Within r²SCAN+SOC, triclinic C22H20CuN4O6 [P-1] is found to have an orbital moments (spins along [0.23 −0.28 1], Cu) of 0.018 μB and an orbital moments (spins along [1 −0.69 −0.09], Cu) of 0.022 μB.